Calculated properties

formula & space group & theory & result \\
\hline
orthorhombic strontium yttrium gold sulfide SrYAuS₃ & Cmcm, No. 63 & GGA-PBEsol & cell volume V 526.7 Å³; number of formula units Z 4 \\
cubic cobalt nickel sulfide CoNi₅S₈ & F-43m, No. 216 & SevenNet-l3i5 (machine-learned potential) & cell volume V (56 atoms) 832.8 Å³; volume per atom 14.87 Å³ \\